Calculated properties

With DFT-r2SCAN, we obtain for WLa₂O₆ [P2₁2₁2₁, orthorhombic] an isochoric specific heat at 298 K of 0.318 J/(g K).
With DFT-r2SCAN, we obtain for the (101) surface of BeCdSn2As4 [I-4] (remark: may be polar) a surface energy of 0.77 J/m².
With DFT-r2SCAN, we obtain for Hf3Au2In3 [P-62m] an interband ε2 (0.5 eV) of 48, an interband ε2 (0.75 eV) of 44, an interband ε2 (1 eV) of 44, an interband ε2 (1.25 eV) of 40, an interband ε2 (1.5 eV) of 37 and an interband ε2 (2 eV) of 19.
Calculations on N on the P site next to Te on the P site in zinc-blende gallium monophosphide [F4̄3m, cubic] with DFT-HSE06 yield a metastable transition level above valence band (+1/0) of 1.97 eV and a metastable transition level below conduction band (+1/0) of 0.26 eV.